Simulation summary

Formula & Symmetry & Theory & Unit-cell volume [Å³] & Number of formula units Z \\
\hline
monoclinic In$_5$GaSbAs$_5$ & Cm & AM05 & 693.1 & 2 \\